| Formula | Space group | Method | Result |
|---|---|---|---|
| Nb3Te | Pm-3n | mBEEF | unit-cell volume 142.2 Å³; number of atoms in the cell 8 |
| orthorhombic Ga₂InP₂As | No. 44 | DFT-PBEsol | unit-cell volume 270.5 Å³; number of formula units Z 2 |
| BaSr3Ca2Mo2O12 | P-4m2 | DFT-PBE | unit-cell volume 291.9 Å³; number of formula units Z 1 |
| monoclinic As₂Te₂Se | No. 14 | r2SCAN+rVV10 | unit-cell volume (Z = 4) 589.2 Å³; volume per atom 29.46 Å³ |
| anti-Th3P4-type La₄Sb₃ | - | PET-OMAD-S (machine-learned potential) | unit-cell volume (Z = 4) 884.1 Å³; volume per atom 31.57 Å³ |
| tetragonal KFe₂As₂ | No. 139 | DFT-PBE | unit-cell volume 199.4 Å³; number of formula units Z 2; volume per atom 19.94 Å³ |
| tetragonal La₂Mg | No. 139 | DFT-PBEsol | unit-cell volume (6 atoms) 187.9 Å³; volume per atom 31.32 Å³ |
| rhombohedral lithium bismuthate | No. 148 | DFT (r2SCAN) | unit-cell volume (hexagonal axes) 372.9 Å³; number of atoms in the cell 30; volume per atom 12.43 Å³ |
| orthorhombic Hf₂Ni₈As₃P | No. 38 | DFT-PBEsol | unit-cell volume 352.8 Å³; number of atoms in the cell 28 |
| monoclinic Cd₂ZnTe₃ | No. 9 | PET-MAD-S 1.6+D3(BJ) (machine-learned potential) | unit-cell volume 771.8 Å³; number of formula units Z 4 |
| orthorhombic CaPt₂Au₁₀ | No. 69 | DFT (r2SCAN) | unit-cell volume 977.6 Å³; number of formula units Z 4 |
| VNi7 | P-6m2 | DFT (LDA) | unit-cell volume (8 atoms) 81.88 Å³; volume per atom 10.24 Å³ |